Task: estimate the DFT-r2SCAN result for LiZnP in F-43m.
Answer: theoretical Eg (direct) 2.166 eV